{"compound": "LiSc2NbN4", "space_group": "Fmm2", "system": "neutral N vacancy (next to 2 Li, 2 Nb and 2 Sc), 32-atom cell", "method": "DFT-PBEsol", "net spin moment of the cell [μB]": 0.954, "largest spin moment on one atom [μB]": 0.036}
{"compound": "Y3Rh4Zn", "space_group": "P4/mmm", "method": "DFT (r2SCAN)", "states at the Fermi level [per eV per atom]": 0.32}
{"compound": "Ca2Ir2Si", "space_group": "C2/c", "method": "HSE06 + SOC", "undoped conductivity over relaxation time (300 K) [×10¹⁸ per Ω m s]": 130, "undoped conductivity over relaxation time (600 K) [×10¹⁸ per Ω m s]": 120, "undoped conductivity over relaxation time (900 K) [×10¹⁸ per Ω m s]": 120}
{"compound": "K3H2F", "space_group": "Immm", "method": "DFT (r2SCAN)", "electron effective mass [electron masses]": 0.69}
{"compound": "Rb5AsS4Br2", "space_group": "Amm2", "method": "r²SCAN with independent particles and HSE06's gap", "Abbe number": 23.4, "electronic permittivity by independent particles": 3.09, "limiting solar efficiency of a film 500 nm thick [%]": 0.4, "absorption coefficient at 589 nm [per μm]": 0.00}
{"compound": "Li3CuNi2O6", "space_group": "C2/m", "method": "r²SCAN+U", "distance to the next valence band of its spin [eV]": 0.32}
{"compound": "LuPdZn", "space_group": "P-62m", "method": "DFT (r2SCAN)", "shear modulus [GPa]": 26, "Young's modulus [GPa]": 73}
{"compound": "Hf3NbO8", "space_group": "Cmmm", "method": "TASK", "density of states within about 0.4 eV of the Fermi level [states/eV per atom]": 0.407}
{"compound": "Cs2Tl4O7", "space_group": "P-31m", "method": "r²SCAN + SOC", "valence spin splitting [meV]": 0.00, "valence spin splitting coefficient α [eV Å]": 0.00, "conduction spin splitting [meV]": 0.00, "conduction spin splitting coefficient α [eV Å]": 0.00}
{"compound": "CSbO3", "space_group": "R-3m", "method": "DFT (LDA)", "volume [Å³ per atom]": 12.1}
{"compound": "NiMn2(PO4)3", "space_group": "C2", "method": "r²SCAN+U shifted to the HSE06 gap", "theoretical onset above band gap [eV]": 0.14, "onset of direct absorption at 10 per μm [eV]": 2.35, "direct absorption at 589 nm [per μm]": 0.00, "efficiency of an ideal solar cell 0.5 μm thick by direct absorption [%]": 14.9}
{"compound": "K2Si4O9", "space_group": "P63/m", "system": "holes", "method": "r²SCAN + SOC", "highest power factor over relaxation time (300 K) [×10¹⁰ W/(m K² s)]": 14, "highest power factor over relaxation time (600 K) [×10¹⁰ W/(m K² s)]": 25, "highest power factor over relaxation time (900 K) [×10¹⁰ W/(m K² s)]": 29}
{"compound": "cubic GaP(110)/orthorhombic ScAlN2(110) [wurtzite (10-10)]", "method": "r²SCAN+rVV10", "work of separation [J/m²]": 1.17, "shortest distance across [Å]": 1.74, "interface dipole [eV]": 2.10}
{"compound": "IrAl3", "space_group": "P63/mmc", "method": "G₀W₀@r²SCAN", "lifetime of electrons at 2 eV by G0W0 [fs]": 7.1, "inelastic mean free path of electrons at 2 eV by G0W0 [nm]": 4.7, "inelastic mean free path of electrons at 5 eV by G0W0 [nm]": 2.1, "lifetime of holes at 2 eV by G0W0 [fs]": 12.4, "inelastic mean free path of holes at 2 eV by G0W0 [nm]": 7.0}
{"compound": "Tl2YBiS4", "space_group": "P2/m", "method": "r²SCAN + SOC", "r2SCAN gap with the coupling [eV]": 0.58}
{"compound": "CsNa2H2F", "space_group": "Immm", "system": "neutral F monovacancy (V_F), vs. pure elements, 30 atoms/cell", "method": "hybrid DFT (HSE06)", "remark": "doubtful: it includes the strain energy of another functional's geometry", "formation energy [eV]": 6.19}
{"compound": "ScZrZn3", "space_group": "Cmcm", "system": "(001) surface, 8.5 Å film", "method": "DFT (r2SCAN)", "density of states within about 0.2 eV of the Fermi level [states/eV per atom]": 1.271}
{"compound": "PaCo2SiC", "space_group": "Cmcm", "method": "DFT (r2SCAN)", "field gradient Vzz (C) [×10²¹ V/m²]": -0.85, "field gradient's asymmetry (C)": 0.24}
{"compound": "NH4FeCl3", "space_group": "P1", "method": "r²SCAN+U+rVV10", "volume [Å³ per atom]": 14.0}
{"compound": "PrSn2", "space_group": "Cmmm", "method": "DFT (r2SCAN)", "remark": "metallic, and in good metals electrons carry most of the heat", "electronic thermal conductivity by Wiedemann Franz at 300 K [W/(m K)]": 24, "bulk over shear modulus": 1.81, "longitudinal sound speed [km/s]": 3.62, "transverse sound speed [km/s]": 2.04, "mean sound speed [km/s]": 2.27, "Debye temperature [K]": 221, "minimum lattice thermal conductivity [W/(m K)]": 0.46}
{"compound": "La2Pd4Zn3Ge", "space_group": "P-4m2", "method": "DFT (r2SCAN)", "remark": "elastically unstable", "elastic constant (C11) [GPa]": 147, "elastic constant (C12) [GPa]": 57.0, "elastic constant (C13) [GPa]": 97.9, "elastic constant (C33) [GPa]": 135, "elastic constant (C44) [GPa]": 14.2, "elastic constant (C66) [GPa]": -6.3}
{"compound": "O3-NaCoO2", "space_group": "R-3m", "system": "at 300 K", "method": "r²SCAN+U", "median free path (heat carriers) [nm]": 51, "median speed (heat carriers) [km/s]": 4.3, "median lifetime (heat carriers) [ps]": 10}
{"compound": "TiW2O8", "space_group": "P-3m1", "method": "r²SCAN0", "theoretical smallest direct gap [eV]": 5.129}
{"compound": "La9Sb5O5", "space_group": "P4/n", "method": "r²SCAN+rVV10", "unscreened plasma energy of free electrons [eV]": 2.06, "least unscreened plasma energy over polarisations [eV]": 1.22, "lowest plasmon [eV]": 0.91, "width of clear window above plasmon [eV]": 0.00, "sunlight absorbed by an opaque piece [%]": 69, "daylight through a 10 nm film [%]": 45}
{"compound": "Ag2PbHgCl6", "space_group": "R3", "method": "r²SCAN+rVV10", "hole mass (in the ab plane) [m_e]": 1.9, "hole mass (along c) [m_e]": 1.5}
{"compound": "Mg5AuZn4", "space_group": "P4/mmm", "method": "DFT (r2SCAN)", "mean Bader basin volume (Mg) [Å³]": 6.2, "mean Bader basin volume (Au) [Å³]": 30.9, "mean Bader basin volume (Zn) [Å³]": 28.0}
{"compound": "ordered Hf0.5Zr0.5Zn", "space_group": "P4/mmm", "method": "PET-OMAD-S (machine-learned potential)", "bulk modulus [GPa]": 115}
{"compound": "C12H11NO3", "space_group": "Pc", "method": "r²SCAN+rVV10", "volume [Å³ per atom]": 9.3}
{"compound": "TiTa", "space_group": "P21/m", "method": "DFT (r2SCAN)", "resistivity times mean free path along worst axis [×10⁻¹⁶ Ω m²]": 15.0, "spin polarisation of current [%]": 7}
{"compound": "C18H14ClP", "space_group": "P-1", "method": "r²SCAN+rVV10", "mean Bader charge (C) [e]": -0.13, "mean Bader charge (H) [e]": 0.06, "mean Bader charge (P) [e]": 1.70, "mean Bader charge (Cl) [e]": -0.26}
{"compound": "LaPd4Zn", "space_group": "P-6m2", "method": "SevenNet-0 (machine-learned potential)", "formation energy [eV per atom]": -0.63}
{"compound": "HfRuAl5", "space_group": "P4/mmm", "method": "DFT (r2SCAN)", "remark": "metallic, and in good metals electrons carry most of the heat", "bulk over shear modulus": 1.64, "longitudinal sound speed [km/s]": 6.20, "transverse sound speed [km/s]": 3.60, "mean sound speed [km/s]": 3.99, "Debye temperature [K]": 465, "minimum lattice thermal conductivity [W/(m K)]": 1.1}